Computed values

crystal	symmetry	theory	remark	enthalpy of formation [eV per atom]
VTiP	Pnma, No. 62	r²SCAN	-	-1.18
HgNa2SiS3Se	Cm, No. 8	GGA-PBEsol	-	-0.75
FeIn2Si	P63/mmc	PET-OMat-S (machine-learned potential)	doubtful: it relaxed to a cell whose proportions differ from the given one's by over 8%	0.16
Co2LaGeP	I4mm, No. 107	r²SCAN	-	-0.77
MoY3O7	C222_1, No. 20	r2SCAN+U	-	-3.39
Sn3Ti4Sc2N3	C2/c, No. 15	r²SCAN	-	-1.24
CrH2F2	C2/m, No. 12	r2SCAN+U+rVV10	-	-1.55
Eu2SI2	R-3m, No. 166	r2SCAN+rVV10	-	-2.07